Simulation summary

Hf4O11Y2 [P1, triclinic]
functional: PBE
cell volume V (17 atoms): 210.5 Å³

S4Sc4Se [I4/m, tetragonal]
functional: r²SCAN
cell volume V (18 atoms): 358.7 Å³

Co2Ge2La [I4/mmm, tetragonal]
functional: SOGGA
cell volume V (Z = 2): 163.5 Å³
volume per atom: 16.35 Å³

NbPdAl [P63/mmc]
functional: mBEEF
cell volume V: 92.53 Å³
number of atoms in the cell: 6

O20P5Rb3Ti3 [Pca2_1, orthorhombic]
functional: LAK
cell volume V (124 atoms): 1717 Å³

CoNi3Si8 [I4/mmm]
functional: SevenNet-l3i5 (machine-learned potential)
cell volume V: 631.3 Å³
number of atoms in the cell: 48

GePPd6Sb [P-6, hexagonal]
functional: r²SCAN
cell volume V (Z = 1): 140.0 Å³

Ta2Co [I4/mcm]
functional: PET-OMAD-S (machine-learned potential)
cell volume V: 180.7 Å³
number of atoms in the cell: 12

Hf4Mn5Y [P4/mmm, tetragonal]
functional: PET-OMat-S (machine-learned potential)
cell volume V (Z = 1): 166.6 Å³
volume per atom: 16.66 Å³

BiCl6Cs2Li [P4/mmm, tetragonal]
functional: PBE
cell volume V: 332.9 Å³
number of atoms in the cell: 10

Cd3Se2Te [Cm, monoclinic]
functional: PBEsol
cell volume V: 724.0 Å³
number of formula units Z: 4

La3ScY12 [P4/mmm, tetragonal]
functional: r²SCAN
cell volume V (16 atoms): 542.6 Å³